DFT results

* SbB3O6 [C2], holes: r²SCAN + SOC thermoelectric power at 300 K and a carrier density of 1e+18 cm⁻³ 657 μV K⁻¹, thermoelectric power at 300 K and a carrier density of 1e+19 cm⁻³ 459 μV K⁻¹, thermoelectric power at 300 K and a carrier density of 1e+20 cm⁻³ 264 μV K⁻¹, thermoelectric power at 300 K and a carrier density of 1e+21 cm⁻³ 95 μV K⁻¹